[r²SCAN] CePtAl [Pnma]: spectral reflectance R(λ) at 450 nm = 50 %, spectral reflectance R(λ) at 550 nm = 52 %, spectral reflectance R(λ) at 633 nm = 55 %, spectral reflectance R(λ) at 650 nm = 55 %
[r²SCAN] RhInGa2 [Cmcm]: spectral reflectance R(λ) at 450 nm = 54 %, spectral reflectance R(λ) at 550 nm = 51 %, spectral reflectance R(λ) at 633 nm = 55 %, spectral reflectance R(λ) at 650 nm = 57 %
[r²SCAN] GdCu [Pm-3m]: spectral reflectance R(λ) at 450 nm = 39 %, spectral reflectance R(λ) at 550 nm = 40 %, spectral reflectance R(λ) at 633 nm = 52 %, spectral reflectance R(λ) at 650 nm = 55 %
[r²SCAN] La3Pd3Zn [Cmcm]: spectral reflectance R(λ) at 450 nm = 40 %, spectral reflectance R(λ) at 550 nm = 54 %, spectral reflectance R(λ) at 633 nm = 60 %, spectral reflectance R(λ) at 650 nm = 61 %
[r²SCAN] Y6PSe5 [C2/m]: spectral reflectance R(λ) at 450 nm = 10 %, spectral reflectance R(λ) at 550 nm = 34 %, spectral reflectance R(λ) at 633 nm = 59 %, spectral reflectance R(λ) at 650 nm = 62 %
[r²SCAN] Ba2CuSn3 [Fmmm]: spectral reflectance R(λ) at 450 nm = 41 %, spectral reflectance R(λ) at 550 nm = 44 %, spectral reflectance R(λ) at 633 nm = 48 %, spectral reflectance R(λ) at 650 nm = 48 %
[r²SCAN] Ca3Cu7Al2 [R-3m]: spectral reflectance R(λ) at 450 nm = 58 %, spectral reflectance R(λ) at 550 nm = 68 %, spectral reflectance R(λ) at 633 nm = 68 %, spectral reflectance R(λ) at 650 nm = 71 %
[r²SCAN] MnIr2Pt [P4/mmm]: spectral reflectance R(λ) at 450 nm = 66 %, spectral reflectance R(λ) at 550 nm = 65 %, spectral reflectance R(λ) at 633 nm = 67 %, spectral reflectance R(λ) at 650 nm = 68 %
[r²SCAN] Mg4CuAg2 [R-3m]: spectral reflectance R(λ) at 450 nm = 77 %, spectral reflectance R(λ) at 550 nm = 63 %, spectral reflectance R(λ) at 633 nm = 72 %, spectral reflectance R(λ) at 650 nm = 74 %
[r²SCAN] Co2GeAs [P21/c]: spectral reflectance R(λ) at 450 nm = 43 %, spectral reflectance R(λ) at 550 nm = 47 %, spectral reflectance R(λ) at 633 nm = 52 %, spectral reflectance R(λ) at 650 nm = 52 %
[r²SCAN] MgPtO2 [Cmmm]: spectral reflectance R(λ) at 450 nm = 36 %, spectral reflectance R(λ) at 550 nm = 50 %, spectral reflectance R(λ) at 633 nm = 62 %, spectral reflectance R(λ) at 650 nm = 63 %
[r²SCAN] PaCr2B6 [Immm]: spectral reflectance R(λ) at 450 nm = 45 %, spectral reflectance R(λ) at 550 nm = 56 %, spectral reflectance R(λ) at 633 nm = 58 %, spectral reflectance R(λ) at 650 nm = 58 %
[r2SCAN+rVV10] SrCa2LaSe4 [P2/m]: spectral reflectance R(λ) at 450 nm = 15 %, spectral reflectance R(λ) at 550 nm = 11 %, spectral reflectance R(λ) at 633 nm = 7 %, spectral reflectance R(λ) at 650 nm = 7 %
[r2SCAN+rVV10] Y4SbTe2S [P2/m]: spectral reflectance R(λ) at 450 nm = 26 %, spectral reflectance R(λ) at 550 nm = 29 %, spectral reflectance R(λ) at 633 nm = 30 %, spectral reflectance R(λ) at 650 nm = 31 %
[r²SCAN] ScZr4Ru [C2/m]: spectral reflectance R(λ) at 450 nm = 57 %, spectral reflectance R(λ) at 550 nm = 53 %, spectral reflectance R(λ) at 633 nm = 58 %, spectral reflectance R(λ) at 650 nm = 58 %
[r²SCAN] TaH [Cccm]: spectral reflectance R(λ) at 450 nm = 49 %, spectral reflectance R(λ) at 550 nm = 51 %, spectral reflectance R(λ) at 633 nm = 53 %, spectral reflectance R(λ) at 650 nm = 54 %
[r²SCAN] Ag2TeO4 [Fddd]: spectral reflectance R(λ) at 450 nm = 17 %, spectral reflectance R(λ) at 550 nm = 19 %, spectral reflectance R(λ) at 633 nm = 19 %, spectral reflectance R(λ) at 650 nm = 19 %
[r²SCAN] TiW2 [P-3m1]: spectral reflectance R(λ) at 450 nm = 51 %, spectral reflectance R(λ) at 550 nm = 52 %, spectral reflectance R(λ) at 633 nm = 55 %, spectral reflectance R(λ) at 650 nm = 56 %
[r²SCAN] CaAg2Ga3 [C2/m]: spectral reflectance R(λ) at 450 nm = 66 %, spectral reflectance R(λ) at 550 nm = 63 %, spectral reflectance R(λ) at 633 nm = 66 %, spectral reflectance R(λ) at 650 nm = 67 %
[r²SCAN] Hf2TiNiIr2Al3 [Amm2]: spectral reflectance R(λ) at 450 nm = 50 %, spectral reflectance R(λ) at 550 nm = 52 %, spectral reflectance R(λ) at 633 nm = 56 %, spectral reflectance R(λ) at 650 nm = 57 %
[r²SCAN] TiPt2Cu [I4/mmm]: spectral reflectance R(λ) at 450 nm = 55 %, spectral reflectance R(λ) at 550 nm = 58 %, spectral reflectance R(λ) at 633 nm = 55 %, spectral reflectance R(λ) at 650 nm = 54 %
[r²SCAN] Zr4ZnAs [P4/mcc]: spectral reflectance R(λ) at 450 nm = 49 %, spectral reflectance R(λ) at 550 nm = 56 %, spectral reflectance R(λ) at 633 nm = 56 %, spectral reflectance R(λ) at 650 nm = 56 %
[r²SCAN] NbNiGa [P-6m2]: spectral reflectance R(λ) at 450 nm = 54 %, spectral reflectance R(λ) at 550 nm = 56 %, spectral reflectance R(λ) at 633 nm = 55 %, spectral reflectance R(λ) at 650 nm = 55 %
[r²SCAN] Mg8In3Ga2 [Cmmm]: spectral reflectance R(λ) at 450 nm = 72 %, spectral reflectance R(λ) at 550 nm = 68 %, spectral reflectance R(λ) at 633 nm = 63 %, spectral reflectance R(λ) at 650 nm = 63 %
[r²SCAN] LaAu2AlSn [P4/nmm]: spectral reflectance R(λ) at 450 nm = 49 %, spectral reflectance R(λ) at 550 nm = 51 %, spectral reflectance R(λ) at 633 nm = 48 %, spectral reflectance R(λ) at 650 nm = 48 %
[r²SCAN] V5W4Rh [P4/mmm]: spectral reflectance R(λ) at 450 nm = 56 %, spectral reflectance R(λ) at 550 nm = 55 %, spectral reflectance R(λ) at 633 nm = 62 %, spectral reflectance R(λ) at 650 nm = 64 %
[r²SCAN] Sc6RuTe2 [P-62m]: spectral reflectance R(λ) at 450 nm = 43 %, spectral reflectance R(λ) at 550 nm = 39 %, spectral reflectance R(λ) at 633 nm = 54 %, spectral reflectance R(λ) at 650 nm = 54 %
[r²SCAN] HfTiNbRh [P4mm]: spectral reflectance R(λ) at 450 nm = 49 %, spectral reflectance R(λ) at 550 nm = 56 %, spectral reflectance R(λ) at 633 nm = 63 %, spectral reflectance R(λ) at 650 nm = 63 %
[r²SCAN] Pt2Cu5Ga [Pbam]: spectral reflectance R(λ) at 450 nm = 57 %, spectral reflectance R(λ) at 550 nm = 61 %, spectral reflectance R(λ) at 633 nm = 67 %, spectral reflectance R(λ) at 650 nm = 68 %
[r²SCAN] Ni3InTe2 [I4/mmm]: spectral reflectance R(λ) at 450 nm = 53 %, spectral reflectance R(λ) at 550 nm = 55 %, spectral reflectance R(λ) at 633 nm = 54 %, spectral reflectance R(λ) at 650 nm = 54 %
[r²SCAN] Sc2NiCuGa4 [Amm2]: spectral reflectance R(λ) at 450 nm = 49 %, spectral reflectance R(λ) at 550 nm = 52 %, spectral reflectance R(λ) at 633 nm = 56 %, spectral reflectance R(λ) at 650 nm = 56 %
[r²SCAN] SrRu4P12 [Im-3]: spectral reflectance R(λ) at 450 nm = 43 %, spectral reflectance R(λ) at 550 nm = 38 %, spectral reflectance R(λ) at 633 nm = 34 %, spectral reflectance R(λ) at 650 nm = 33 %